Computed values

MgTe in R-3m (at 300 K) was studied in r²SCAN+rVV10, where its median speed of heat-carrying phonons along the highest-κ direction equals 1.5 km/s and its median lifetime of heat-carrying phonons along the direction of highest thermal conductivity equals 30 ps. Within r2SCAN, Lu2BaO4 in Pnma, orthorhombic (300 K) is found to have a median speed of heat-carrying phonons along the lowest-κ direction of 2.1 km/s and a median τph (heat carriers, lowest-κ direction) of 23 ps. AlBa2SbSe5 in Cmc21, orthorhombic (300 K) was studied in r²SCAN+rVV10, where its median speed of heat-carrying phonons along the highest-κ direction equals 1.4 km/s and its median lifetime of heat-carrying phonons along the direction of highest thermal conductivity equals 4.1 ps. Within r²SCAN+rVV10, MoO8P2 in C2/m, monoclinic (300 K) is found to have a median speed of heat-carrying phonons along the lowest-κ direction of 2.4 km/s and a median τph (heat carriers, lowest-κ direction) of 23 ps. BAM (AlMgB14) (300 K) was studied in r2SCAN, where its median speed of heat-carrying phonons along the lowest-κ direction equals 3.9 km/s and its median τph (heat carriers, lowest-κ direction) equals 4.4 ps. Within r2SCAN, RhLi3H4 in Cmcm, orthorhombic (300 K) is found to have a median group velocity of heat-carrying phonons of 2.9 km/s and a median lifetime of the phonons responsible for heat conduction of 4.6 ps. TaS3 in P21/m, monoclinic (300 K) was studied in r²SCAN+rVV10, where its median speed of heat-carrying phonons along the highest-κ direction equals 2.5 km/s and its median lifetime of heat-carrying phonons along the direction of highest thermal conductivity equals 29 ps. Within r²SCAN+rVV10, TaOF3 in Cmcm, orthorhombic (300 K) is found to have a median speed of heat-carrying phonons along the highest-κ direction of 3.2 km/s and a median lifetime of heat-carrying phonons along the direction of highest thermal conductivity of 2.9 ps. Within r2SCAN, SrCuCrS3 in P21/m (at 300 K) is found to have a median speed of heat-carrying phonons along the highest-κ direction of 2.0 km/s and a median lifetime of heat-carrying phonons along the direction of highest thermal conductivity of 7.6 ps. Within r²SCAN+rVV10, In2Te2S in Imm2 (at 600 K) is found to have a median speed of heat-carrying phonons along the lowest-κ direction of 0.99 km/s and a median τph (heat carriers, lowest-κ direction) of 11 ps. Within r²SCAN+rVV10, PdS2O8 in C2/m, monoclinic (600 K) is found to have a median group velocity of heat-carrying phonons of 2.7 km/s and a median lifetime of the phonons responsible for heat conduction of 1.8 ps. SmPS in Pnma, orthorhombic (300 K) was studied in r2SCAN, where its median speed of heat-carrying phonons along the lowest-κ direction equals 2.0 km/s and its median τph (heat carriers, lowest-κ direction) equals 21 ps. WMoTeSeS2 in P3m1 (at 300 K) was studied in r²SCAN+rVV10, where its median speed of heat-carrying phonons along the highest-κ direction equals 2.4 km/s and its median lifetime of heat-carrying phonons along the direction of highest thermal conductivity equals 41 ps. InSbSe in Cm (at 300 K) was studied in r²SCAN+rVV10, where its median speed of heat-carrying phonons along the highest-κ direction equals 1.3 km/s and its median lifetime of heat-carrying phonons along the direction of highest thermal conductivity equals 24 ps. KBe2BO3F2 in R-3c, rhombohedral (300 K) was studied in r2SCAN, where its median group velocity of heat-carrying phonons equals 3.6 km/s and its median lifetime of the phonons responsible for heat conduction equals 1.1 ps. Within r2SCAN, ZnYAsO in P4/nmm, tetragonal (300 K) is found to have a median speed of heat-carrying phonons along the lowest-κ direction of 2.7 km/s and a median τph (heat carriers, lowest-κ direction) of 32 ps. Within r2SCAN, Bi2EuO4Br in P4/mmm, tetragonal (600 K) is found to have a median speed of heat-carrying phonons along the lowest-κ direction of 1.6 km/s and a median τph (heat carriers, lowest-κ direction) of 25 ps. ReBa2LiN4 in P21/m, monoclinic (300 K) was studied in r2SCAN, where its median speed of heat-carrying phonons along the lowest-κ direction equals 1.3 km/s and its median τph (heat carriers, lowest-κ direction) equals 9.1 ps. Sr3Si2B6O16 in P-1, triclinic (300 K) was studied in r2SCAN, where its median speed of heat-carrying phonons along the lowest-κ direction equals 2.2 km/s and its median τph (heat carriers, lowest-κ direction) equals 9.8 ps. Within r²SCAN+rVV10, NiPS3 in C2/m, monoclinic (600 K) is found to have a median speed of heat-carrying phonons along the lowest-κ direction of 2.0 km/s and a median τph (heat carriers, lowest-κ direction) of 23 ps. Within r2SCAN, Li3AlB2O6 in P-1, triclinic (600 K) is found to have a median speed of heat-carrying phonons along the lowest-κ direction of 2.2 km/s and a median τph (heat carriers, lowest-κ direction) of 2.8 ps. alpha-Hf2O9P2 (600 K) was studied in r2SCAN, where its median speed of heat-carrying phonons along the highest-κ direction equals 2.8 km/s and its median lifetime of heat-carrying phonons along the direction of highest thermal conductivity equals 2.4 ps. alpha-Ta2C in P-3m1, trigonal (600 K) was studied in r2SCAN, where its median speed of heat-carrying phonons along the lowest-κ direction equals 1.4 km/s and its median τph (heat carriers, lowest-κ direction) equals 50 ps. Within r²SCAN+rVV10, RhSbSe4 in C2/m, monoclinic (300 K) is found to have a median speed of heat-carrying phonons along the lowest-κ direction of 1.2 km/s and a median τph (heat carriers, lowest-κ direction) of 89 ps.